Compound; Space group; Theory; Result
TiNi4Cd; No. 216; r²SCAN; cell volume (24 atoms) 301.4 Å³
Ca2Mg3Ag; No. 194; r²SCAN; cell volume (12 atoms) 311.8 Å³
Ni9Zn7B4; No. 8; r²SCAN; cell volume (40 atoms) 421.2 Å³
CaV(PO4)2; C2/m; r2SCAN+U; cell volume (Z = 2) 286.6 Å³
Mo5NiP2; C2; r2SCAN+rVV10; "cell volume 434.9 Å³; number of formula units Z 4"
AuInSn; No. 186; PET-OMAD-S (machine-learned potential); cell volume (6 atoms) 142.0 Å³
B1 zinc monosulfide; -; r²SCAN; "cell volume 129.8 Å³; number of atoms in the cell 8"
Rh6TiAl; No. 25; r²SCAN; "cell volume 111.3 Å³; number of atoms in the cell 8"
Hf2ZrS4Se2; No. 8; PBE+D3(BJ); cell volume (Z = 2) 407.3 Å³
ZnTe; F-43m; GGA-PBE; "cell volume (Z = 4) 234.1 Å³; volume per atom 29.26 Å³"
tin(II) oxide; No. 29; rVV10; "cell volume 161.4 Å³; number of formula units Z 4; volume per atom 20.17 Å³"
AgInS2; R-3m; r²SCAN; "cell volume (hexagonal axes) 239.3 Å³; number of atoms in the cell 12"
Pb2SSe; No. 129; PET-MAD-S 1.6 (machine-learned potential); "cell volume 225.3 Å³; number of formula units Z 2; volume per atom 28.16 Å³"
LaPdGeP; No. 129; r²SCAN; "cell volume 171.9 Å³; number of formula units Z 2"
LaCrB4; No. 65; GGA-PBEsol; cell volume (Z = 4) 254.1 Å³
NaGdO2; No. 141; r²SCAN; "cell volume 226.6 Å³; number of formula units Z 4"
NaCu2VSe4; No. 111; PET-OMAD-S (machine-learned potential); cell volume (8 atoms) 214.6 Å³
Zr2Zn2GaAl; No. 187; r²SCAN; "cell volume 103.4 Å³; number of atoms in the cell 6; volume per atom 17.24 Å³"
Ta3Ni; No. 223; OFR2; "cell volume 128.5 Å³; number of formula units Z 2"
Y3Si2; No. 166; r2SCAN+D3(BJ); cell volume (hexagonal axes, 15 atoms) 440.4 Å³
AgPdAs2O7; No. 5; r²SCAN; "cell volume 284.7 Å³; number of atoms in the cell 22"
K7Au2O3I3; No. 38; r²SCAN; "cell volume 827.7 Å³; number of formula units Z 2"
PdCo2NiGe4; Pm; MACE-MPA-0 (machine-learned potential); "cell volume 112.6 Å³; number of formula units Z 1"
Si7C; No. 215; Tersoff (force field); "cell volume 135.3 Å³; number of formula units Z 1; volume per atom 16.91 Å³"